Calculated properties

Crystal  Symmetry  System  Theory  Remark  Result
Ta4GaC2As  P-6m2, #187  -  r2SCAN  -  calculated E_gap 0.00 eV
ScHf3Fe4  R-3m, #166  -  r2SCAN  -  elastic modulus c11 296 GPa; elastic modulus c12 101 GPa; elastic modulus c13 118 GPa; elastic modulus c33 279 GPa; elastic modulus c44 114 GPa; elastic modulus c14 25.1 GPa
CaMgPtGa  C2/m, #12  -  r2SCAN  -  CIELAB lightness L* 80; CIE 1976 a* coordinate 4; b* 1; C*_ab 4
YRh2Ir  R-3m  -  HSE06  -  calculated E_gap 0.00 eV
RhSb2  Pnnm  -  r2SCAN  -  elastic modulus c44 45.3 GPa; elastic modulus c55 83.1 GPa; elastic modulus c66 101 GPa
RbCuICl6  C2  -  r2SCAN+rVV10  -  net spin moment 0.00 μ_B/atom
diamond-cubic Ge  Fd-3m  P on Ge's site next to Sn on Ge's site  r2SCAN  -  lowest energy found at a separation of 4.01 Å relative to the nearest-neighbor pair (charge state +1) 0.15 eV; lowest energy found at a separation of 4.71 Å relative to the nearest-neighbor pair (charge state +1) 0.18 eV; lowest energy found at a separation of 5.68 Å relative to the nearest-neighbor pair (charge state +1) 0.17 eV
NiRhPdGa  F-43m  -2% biaxial strain in the (001) plane  PET-OMat-S (machine-learned potential)  -  strain-induced change in total energy 0.879 meV atom⁻¹; average in-plane stress (σ_xx + σ_yy)/2 (tensile > 0) -0.327 GPa
Ba8Al  I4/mmm  -  r2SCAN  -  shortest Ba–Al bond length 3.73 angstrom; Ba–Ba nearest-neighbor distance 4.09 angstrom
Ag4CoF7  P-1  -  r2SCAN+U  -  elastic modulus c45 -0.5 GPa; elastic modulus c46 -0.7 GPa; elastic modulus c56 -0.1 GPa
CaCdCl4  P2/m, #10  -  r2SCAN+rVV10 shifted to the HSE06 gap  -  n (E ∥ c, λ = 589 nm) 1.75; real part of the refractive index for E ∥ a at 589 nm 1.80; refractive index for 589 nm light polarised parallel to the b-axis 1.80
crystalline Hf3Ta on amorphous ZrO2  -  -  r2SCAN  a learned potential made the glass  vacuum work function of the separated metal slab 3.844 eV; work per unit area to separate the interface without relaxation 4.753 J m⁻²
Na2UF8  I4/mmm, #139  missing F atom (VF)  r2SCAN with HSE06 band edges  -  donor level (0/+) above E_v 3.19 eV; donor level (0/+) below E_c 1.47 eV
Nb10Si7  P-31m  -  r2SCAN  metallic, and in good metals electrons carry most of the heat  K/μ 1.73; compressional wave velocity 7.14 km s⁻¹; transverse speed of sound 4.08 km s⁻¹; average speed of sound 4.53 km s⁻¹; Debye characteristic temperature 536 K; glass limit of κ_lat 1.3 W/mK
ordered ZnSe0.5S0.5  P-4m2, #115  N atom occupying a Se lattice site (NSe)  HSE06  -  acceptor level (-/0) above E_v 0.10 eV; acceptor level (-/0) below E_c 2.66 eV
AcMnTeO6  Cc, #9  -  r2SCAN+U  -  local magnetic moment on Mn 3.36 μ_B
Sc3VC3  Cmcm  -  r2SCAN  -  average volume of scandium atoms by Bader partitioning 10.3 Å3; average volume of vanadium atoms by Bader partitioning 15.0 Å3; average volume of carbon atoms by Bader partitioning 16.9 Å3
C3H7ClN6  C2/m  -  r2SCAN+rVV10  -  E_form -0.34 eV/atom
ZnPt2In  Pmm2, #25  -  PBEsol  without LO-TO splitting  top zone-centre optical mode 195 1/cm
Zn3Al2S6  R3, #146  -  r2SCAN  -  electron effective mass m* 0.25 m₀
EuMnSbF  P4/nmm, #129  -  r2SCAN  -  net spin moment 0.00 μ_B/atom
LiThBiTe  P-3m1  -  r2SCAN+D4  -  cell volume per atom 33.0 Å³/atom
Sc6PdSn2  P-62m  -  r2SCAN  -  CIELAB lightness L* 71; CIE 1976 a* coordinate -5; b* 0.00; C*_ab 5
SrRhIr  Imma  -  r2SCAN  metallic, and in good metals electrons carry most of the heat  K/μ 2.69; compressional wave velocity 4.33 km s⁻¹; transverse speed of sound 2.16 km s⁻¹; average speed of sound 2.42 km s⁻¹; Debye characteristic temperature 270 K; glass limit of κ_lat 0.68 W/mK
BaGe(BO3)2  R-3c  -  r2SCAN+rVV10  -  crystallographic density D_x 4.70 g/cm3; E_hull (compound itself excluded from the hull) 27 meV atom⁻¹; cohesive energy (E_coh) 6.23 eV/atom
YbB2C  P4_2/mbc, #135  -  r2SCAN  -  E_form -0.53 eV/atom
LaPt5Ge2  Immm  -  r2SCAN  -  absolute value of eQV_zz/h at the germanium nucleus 46.7 MHz; maximum germanium nuclear quadrupole resonance (NQR) frequency 7.77 MHz
Rb3MnH6  Fm-3m, #225  -  r2SCAN+SOC  -  orbital moment μ_L of Mn with magnetisation parallel to [1 1 −1] 0.072 μ_B; orbital moment μ_L of Mn with magnetisation parallel to [1 −1 0] 0.015 μ_B
ordered W0.5Mo0.5Se2  Cmm2, #35  free holes  r2SCAN+SOC  The undoped crystal's own electrons and holes change the coefficient by 10 μV/K or more up to 10¹⁸ per cm³ at 900 K, and the second set's often at heavier doping and lower temperature too. Those values hang on the gap, and on giving electrons and holes the same relaxation time. r2SCAN usually makes a gap too narrow. HSE06 gives these bands a gap of 1.43 eV  highest power factor normalised by the relaxation time at room temperature with a Seebeck coefficient of magnitude no less than 100 microvolts per K 5.0 ×10¹⁰ W/(m K² s)
TiNbMoGa  Cmm2  -  HSE03  -  calculated E_gap 0.00 eV
amorphous Ga17Ge28Se55  -  -  r2SCAN+rVV10  a learned potential made the glass; this method failed its lab check; its conductivities tend to be low  Allen–Feldman κ at 100 K 0.187 W/mK; Allen–Feldman κ at 150 K 0.203 W/mK; Allen–Feldman κ at 200 K 0.211 W/mK; Allen–Feldman κ at 250 K 0.214 W/mK; Allen–Feldman κ at 400 K 0.218 W/mK; Allen–Feldman κ at 500 K 0.219 W/mK
Ag2MgInF7 weberite  -  electrons as charge carriers  HSE06+SOC  -  thermopower at 900 K for a doping level of 1e+18 cm⁻³ -554 uV/K; thermopower at 900 K for a doping level of 1e+19 cm⁻³ -358 uV/K; thermopower at 900 K for a doping level of 1e+20 cm⁻³ -172 uV/K